r2SCAN+U run on iron gallium oxide (Fe2GaO4) (space group No. 15) finished: net moment = 0.00 μB/formula unit
DFT-r2SCAN run on strontium iridium oxide (Sr3IrO6) (space group No. 14) finished: magnetic moment = 0.00 μB/formula unit
DFT-HSE06 run on BeNH (space group P4/nmm) finished: total spin moment = 0.00 μB/formula unit
DFT-r2SCAN run on indium gallium nitride (InGaN2) (space group No. 26) finished: magnetic moment = 0.00 μB per formula unit
r2SCANh run on copper oxide (Cu11O12) (space group No. 12) (remark: the magnetic order is undecided) finished: total magnetic moment = 0.00 μB per formula unit
DFT-r2SCAN run on lutetium vanadium copper oxide (LuV4Cu3O12) (space group No. 204) (remark: another spin order may be lower) finished: total magnetic moment per formula unit = 2.0 μB
DFT-PBE run on NbSe2I2 (space group No. 2) finished: total magnetic moment = 0.00 μB/formula unit
PBE+U run on rubidium cobalt tantalum oxide (RbCoTa2O7) (space group No. 51) (remark: another spin order may be lower) finished: total spin moment = 2.00 μB/formula unit